Computed values

1. BaSrGaGeN in P21/m, monoclinic: HSE06 with spin–orbit coupling n_i at 300 K 1.6e+16 cm⁻³, n_i at 600 K 1.6e+18 cm⁻³, n_i at 900 K 1e+19 cm⁻³
2. C24H30Cl4N4O2 in P-1, triclinic: r²SCAN+rVV10 energy above the convex hull 176 meV atom⁻¹, cohesive energy E_c 4.70 eV atom⁻¹, theoretical density 1.44 g/cm³
3. crystalline HfMoN2 in contact with ZrO2, interfacial oxygen 7 nm⁻²: r²SCAN (remark: a learned potential made the glass) separated-electrode WF 5.593 eV
4. W2Ir9Pt in P4/mmm: r²SCAN unscreened plasma frequency 5.28 eV, √⟨v_F²⟩ 5.31 ×10⁵ m/s, figure of merit ρ_0λ 9.96 ×10⁻¹⁶ Ω m², smallest principal plasma frequency 3.63 eV, largest principal plasma frequency 5.93 eV, product of bulk resistivity and mean free path (ρ_0λ) along the optimal axis 8.00 ×10⁻¹⁶ Ω m²
5. ZnCo3O4 in I-42m, tetragonal: r²SCAN+U bulk modulus K 146 GPa
6. ScAuZn4 in P6/mmm: r²SCAN (remark: metallic, and in good metals electrons carry most of the heat) ratio of bulk modulus to shear modulus 2.51, longitudinal speed of sound 4.24 km/s, transverse sound velocity 2.16 km/s, average sound velocity 2.42 km/s, Debye temperature (Θ_D) 287 K, κ_L,min 0.75 W/mK
7. BiMg2InO6 in R3, rhombohedral, at 600 K: r²SCAN third-order force as a percentage of the second-order force for classical thermal displacements 22, percentage share of four-phonon interactions in the scattering of heat-conducting phonons 6, percentage contribution of tunneling to thermal conductivity 8
8. Tb3ONSe2 in C2/m, monoclinic, at 600 K: r²SCAN phonon frequency below which 50% of the heat is carried for a grain size of 100 nm 64 cm⁻¹, phonon frequency below which 90% of the heat is carried for a grain size of 100 nm 175 cm⁻¹
9. AgCuCdSiS4 in I-4, tetragonal, (001) face, top layer Ag (out of AgCu), then 2 S, from the bulk band edges: r²SCAN surface electron affinity 3.63 eV
10. TiMo2TaSi4 in Pmm2, orthorhombic, neutral Mo-on-Ti antisite defect, 32-atom cell: optB88-vdW D(E) averaged from about 0.4 eV below to about 0.4 eV above E_F 0.531 states/eV per atom
11. NaLiCO3 in P1, triclinic, (001) face, top layer Li, then Li and O, from the bulk band edges: HSE surface electron affinity -0.27 eV
12. CsMg2Zn2As3 in Pmmm, orthorhombic: PET-OMAD-S+D3(BJ) (machine-learned potential) formation energy -0.47 eV atom⁻¹
13. Rb2Mn3Br8 in R-3m, rhombohedral: HSE computed minimum direct band gap 4.21 eV
14. wakefieldite (YVO4): mBJ conduction-band effective mass 1.57 m_e
15. Nb3B4 in Immm: HSE (remark: without LO-TO splitting) highest-frequency Γ mode without LO–TO splitting 775 cm⁻¹
16. Gd3BiO7 in P-1, triclinic, (Bi_Gd + Gd_Bi) defect complex, charge: 0: r²SCAN close anti-site pair energy 0.88 eV
17. FeCoIr in I4mm, tetragonal: r²SCAN electronic density of states N(E_F) with SO coupling 0.55 per eV per atom, cohesive energy including spin-orbit coupling 5.32 eV atom⁻¹
18. GdYbRh2B2N2 in P4mm, tetragonal: r²SCAN unscreened plasma frequency 2.55 eV, √⟨v_F²⟩ 2.00 ×10⁵ m/s, figure of merit ρ_0λ 19.5 ×10⁻¹⁶ Ω m², smallest principal plasma frequency 1.88 eV, largest principal plasma frequency 2.83 eV, product of bulk resistivity and mean free path (ρ_0λ) along the optimal axis 16.0 ×10⁻¹⁶ Ω m²
19. NbGe in Pnma, orthorhombic, spin-orbit: if heavy: isotropic Eliashberg theory in r²SCAN superconducting T_c within the isotropic approximation to Eliashberg theory 11.9 K
20. ScHfCu2 in Fm-3m, cubic: r²SCAN formation energy -0.16 eV atom⁻¹
21. SnO2 in P-3m1, trigonal: G0W0 from r²SCAN G0W0 onset of fast impact ionisation for electrons 11.04 eV, computed G₀W₀ QP energy gap taken as input to the ionization rates 4.10 eV, fast impact ionisation onset E_onset for holes (G₀W₀) 6.0 eV, hot-electron lifetime 15 eV above the conduction band edge (G0W0) 3.57 fs; vs lab value: SnO2 (tetragonal, P42/mnm): band gap 3.6 eV
22. Sr3HgPtO6 in R-3c, rhombohedral: r²SCAN mean Bader basin volume V_Bader of Sr 16.2 Å³, mean Bader basin volume V_Bader of Hg 20.1 Å³, mean Bader basin volume V_Bader of Pt 11.8 Å³, mean Bader basin volume V_Bader of O 13.1 Å³
23. FrAsH in C2/m, monoclinic: r²SCAN+rVV10 m_e* along b 0.32 m_e, effective electron mass at 31° to the [101] direction 0.33 m_e, effective electron mass at 14° to the [10−1] direction 0.37 m_e
24. Ba2As2Se5 in Cc, monoclinic: r²SCAN+rVV10 formation energy -1.11 eV atom⁻¹
25. wurtz-stannite Ag2CdGeS4: r²SCAN bulk modulus K 59 GPa
26. double perovskite La2CoPtO6: r²SCAN+U ratio of bulk modulus to shear modulus 3.15, longitudinal speed of sound 5.38 km/s, transverse sound velocity 2.54 km/s, average sound velocity 2.86 km/s, Debye temperature (Θ_D) 365 K, κ_L,min 1.1 W/mK
27. Bi3AsS6 in P21/m, monoclinic, (10-2) face, top layer S, then S and BiAsS2, from the bulk band edges: HSE surface electron affinity 4.91 eV
28. Sc3TaPd12 in P4/mmm, tetragonal: r²SCAN (remark: metallic, and in good metals electrons carry most of the heat) ratio of bulk modulus to shear modulus 2.13, longitudinal speed of sound 5.14 km/s, transverse sound velocity 2.76 km/s, average sound velocity 3.09 km/s, Debye temperature (Θ_D) 368 K, κ_L,min 0.95 W/mK
29. MgRhPt6 in P4/mmm, tetragonal: r²SCAN mean ε2 over 800–2500 nm (interband only, no Drude term) 62
30. Ba2PtAuN in P4/mmm: r²SCAN+rVV10 ⟨q_Bader⟩(Ba) 1.30 e, ⟨q_Bader⟩(Pt) -0.27 e, ⟨q_Bader⟩(Au) -1.08 e, ⟨q_Bader⟩(N) -1.24 e
31. CoAlW2O8 in P-1, triclinic: r²SCAN+U magnitude of m_s(Co) with SOC 2.52 Bohr magnetons
32. Y2Mo3O12 in Pba2, orthorhombic, at 300 K: r²SCAN 50% thermal conductivity accumulation frequency 33 cm⁻¹